DFT results

Nd2H2SeS (P-3m1)
functional: r2SCAN shifted to the HSE06 gap
remark: 4f levels left out
threshold energy for direct absorption of 1 per micrometer: 2.76 eV
calculated absorption onset energy minus bandgap: 0.00 eV
threshold energy for direct absorption of 10 per micrometer: 3.61 eV
coefficient of direct absorption for 589 nm light: 0.00 per μm
ideal solar conversion efficiency of a 0.5 micron thick PV cell without phonon-assisted absorption: 7.5 %

NaClF2 (P63/mmc)
functional: r2SCAN shifted to the HSE06 gap
threshold energy for direct absorption of 1 per micrometer: 5.47 eV
calculated absorption onset energy minus bandgap: 1.27 eV
threshold energy for direct absorption of 10 per micrometer: 6.83 eV
coefficient of direct absorption for 589 nm light: 0.00 per μm
ideal solar conversion efficiency of a 0.5 micron thick PV cell without phonon-assisted absorption: 0.0 %

CsKIn2Cl4 (P2/m)
functional: r2SCAN+rVV10 shifted to the HSE06 gap
threshold energy for direct absorption of 1 per micrometer: 3.66 eV
calculated absorption onset energy minus bandgap: 0.51 eV
threshold energy for direct absorption of 10 per micrometer: 4.30 eV
coefficient of direct absorption for 589 nm light: 0.00 per μm
ideal solar conversion efficiency of a 0.5 micron thick PV cell without phonon-assisted absorption: 0.9 %

C21H15FO2S (P21)
functional: r2SCAN+rVV10 shifted to the HSE06 gap
threshold energy for direct absorption of 1 per micrometer: 3.63 eV
calculated absorption onset energy minus bandgap: 0.06 eV
threshold energy for direct absorption of 10 per micrometer: 3.63 eV
coefficient of direct absorption for 589 nm light: 0.00 per μm
ideal solar conversion efficiency of a 0.5 micron thick PV cell without phonon-assisted absorption: 0.8 %

NaZnInCl4 (P21/m)
functional: r2SCAN+rVV10 shifted to the HSE06 gap
threshold energy for direct absorption of 1 per micrometer: 4.66 eV
calculated absorption onset energy minus bandgap: 0.26 eV
threshold energy for direct absorption of 10 per micrometer: 4.74 eV
coefficient of direct absorption for 589 nm light: 0.00 per μm
ideal solar conversion efficiency of a 0.5 micron thick PV cell without phonon-assisted absorption: 0.0 %

CsCeS2 (R-3m)
functional: r2SCAN+rVV10 shifted to the HSE06 gap
threshold energy for direct absorption of 1 per micrometer: 2.88 eV
calculated absorption onset energy minus bandgap: 0.05 eV
threshold energy for direct absorption of 10 per micrometer: 5.25 eV
coefficient of direct absorption for 589 nm light: 0.00 per μm
ideal solar conversion efficiency of a 0.5 micron thick PV cell without phonon-assisted absorption: 5.2 %

RbCeF5 (C2/c)
functional: r2SCAN shifted to the HSE06 gap
threshold energy for direct absorption of 1 per micrometer: 4.74 eV
calculated absorption onset energy minus bandgap: 0.01 eV
threshold energy for direct absorption of 10 per micrometer: 4.86 eV
coefficient of direct absorption for 589 nm light: 0.00 per μm
ideal solar conversion efficiency of a 0.5 micron thick PV cell without phonon-assisted absorption: 0.0 %

SnN2F2 (Cm)
functional: r2SCAN+rVV10 shifted to the HSE06 gap
threshold energy for direct absorption of 1 per micrometer: 4.78 eV
calculated absorption onset energy minus bandgap: 0.70 eV
threshold energy for direct absorption of 10 per micrometer: 4.86 eV
coefficient of direct absorption for 589 nm light: 0.00 per μm
ideal solar conversion efficiency of a 0.5 micron thick PV cell without phonon-assisted absorption: 0.0 %

LiBeGaCl4 (P21/m)
functional: r2SCAN+rVV10 shifted to the HSE06 gap
threshold energy for direct absorption of 1 per micrometer: 5.25 eV
calculated absorption onset energy minus bandgap: 0.40 eV
threshold energy for direct absorption of 10 per micrometer: 5.40 eV
coefficient of direct absorption for 589 nm light: 0.00 per μm
ideal solar conversion efficiency of a 0.5 micron thick PV cell without phonon-assisted absorption: 0.0 %

CaCdMnF6 (P42nm)
functional: r2SCAN+U shifted to the HSE06 gap
threshold energy for direct absorption of 1 per micrometer: 5.10 eV
calculated absorption onset energy minus bandgap: 1.05 eV
threshold energy for direct absorption of 10 per micrometer: 7.76 eV
coefficient of direct absorption for 589 nm light: 0.00 per μm
ideal solar conversion efficiency of a 0.5 micron thick PV cell without phonon-assisted absorption: 0.0 %

K3(S2O7)(HSO4) (P21/c)
functional: r2SCAN shifted to the HSE06 gap
threshold energy for direct absorption of 1 per micrometer: 8.57 eV
calculated absorption onset energy minus bandgap: 1.25 eV
threshold energy for direct absorption of 10 per micrometer: 9.32 eV
coefficient of direct absorption for 589 nm light: 0.00 per μm
ideal solar conversion efficiency of a 0.5 micron thick PV cell without phonon-assisted absorption: 0.0 %

C12H12ClNO5 (P21)
functional: r2SCAN+rVV10 shifted to the HSE06 gap
threshold energy for direct absorption of 1 per micrometer: 4.79 eV
calculated absorption onset energy minus bandgap: 0.03 eV
threshold energy for direct absorption of 10 per micrometer: 4.95 eV
coefficient of direct absorption for 589 nm light: 0.00 per μm
ideal solar conversion efficiency of a 0.5 micron thick PV cell without phonon-assisted absorption: 0.0 %